Calculations on RbSrMoF₆ (Imma, orthorhombic) with r2SCAN+U yield an electric field gradient V_zz at Rb of -2.60 ×10²¹ V/m², an EFG asymmetry (Rb) of 0.93, a modulus of the rubidium nuclear quadrupole coupling e²Qq/h of 8.39 MHz, a highest ν_NQR(Rb) of 4.76 MHz, an electric field gradient V_zz at Sr of 8.17 ×10²¹ V/m² and an EFG asymmetry (Sr) of 0.89.

With r2SCAN+rVV10, we obtain for Ca₆RhSb₂ (P6̄2m, hexagonal) (remark: metallic, and in good metals electrons carry most of the heat) a Pugh's ductility index (B/G) of 1.71, a speed of longitudinal sound waves of 4.47 km/s, a transverse sound velocity of 2.56 km/s, an average sound speed v_avg of 2.85 km/s, a Θ_D of 276 K and a κ_min of 0.57 W/m·K.

With r²SCAN, we obtain for Nb₂W₆Mo₃ (C2/m, monoclinic) a C46 of -21.5 GPa.

Calculations on Y2RuZn4 (P4/nmm) with r²SCAN yield a modulus of the zinc nuclear quadrupole coupling e²Qq/h of 14.4 MHz and a highest ν_NQR(Zn) of 4.04 MHz.